First-principles data

r²SCAN shifted to the HSE06 gap predicts that tetragonal Ba2ZnN2 (I4/mmm) has a calculated absorption onset relative to the band gap of 0.30 eV and a limiting efficiency of a 0.5-micrometre-thick solar cell based on the direct absorption spectrum of 23.8 %.
r²SCAN shifted to the HSE06 gap predicts that orthorhombic YAuOTe (Cmme) has a calculated absorption onset relative to the band gap of 0.79 eV, an energy at which direct absorption first reaches 10 per micrometre of 2.19 eV, an optical absorption coefficient for vertical transitions at a wavelength of 589 nm of 8.5 per μm and a limiting efficiency of a 0.5-micrometre-thick solar cell based on the direct absorption spectrum of 14.5 %.
r²SCAN shifted to the HSE06 gap predicts that orthorhombic Rb2Zn3GeP4 (C222) has a calculated absorption onset relative to the band gap of 0.75 eV, an energy at which direct absorption first reaches 10 per micrometre of 2.98 eV, an optical absorption coefficient for vertical transitions at a wavelength of 589 nm of 3.2 per μm and a limiting efficiency of a 0.5-micrometre-thick solar cell based on the direct absorption spectrum of 16.2 %.
r²SCAN+rVV10 shifted to the HSE06 gap gives monoclinic C21H12OS2 (P2/c) a calculated absorption onset relative to the band gap of 0.08 eV, an energy at which direct absorption first reaches 10 per micrometre of 3.06 eV and a limiting efficiency of a 0.5-micrometre-thick solar cell based on the direct absorption spectrum of 26.0 %.